DFT results

When InAl4N3As2 [R3m] (on the lattice of InGa4N3As2) is calculated with PBEsol, the lowest optical phonon at the zone centre (negative if imaginary) is 46.59 cm⁻¹.
We ran HISS on the Dy-Au-Pd compound DyAuPd4 [#216] (remark: doubtful: the cell isn't fully relaxed) and found that its magnetic moment is 0.95 μB per atom.
When p-type carriers in magnesium mercury sulfide MgHg2S3 [#44] is calculated with r²SCAN + spin-orbit coupling (remark: The undoped crystal's own electrons and holes change the coefficient by 10 μV/K or more up to 10¹⁸ per cm³ at 900 K, and the second set's often at heavier doping and lower temperature too. Those values hang on the gap, and on giving electrons and holes the same relaxation time. r2SCAN usually makes a gap too narrow. HSE06 gives these bands a gap of 1.53 eV), the highest power factor over relaxation time (300 K) is 12 ×10¹⁰ W/(m K² s), the highest power factor over relaxation time (600 K) is 37 ×10¹⁰ W/(m K² s) and the highest power factor over relaxation time (900 K) is 62 ×10¹⁰ W/(m K² s).
When NiReF6 [R-3] is calculated with r²SCAN+U, the electron density of states mass is 9.6 m_e, the effective density of conduction states at 300 K is 7.5e+20 per cm³, the distance to the next conduction band of its spin is 0.01 eV, the distance to the conduction bottom of the other spin is 0.36 eV, the hole mass is 24 m_e and the hole density of states mass is 19 m_e.